Formula, Space group, Method, Result
orthorhombic ZnGeTe2, "Pnma, #62", r2SCAN+D4, conventional cell volume (16 atoms) 459.5 Å³
orthorhombic VIr4Be3, "Pmmn, #59", r2SCAN meta-GGA, unit cell volume 186.6 Å³; number of atoms in the cell 16; volume per atom 11.66 Å³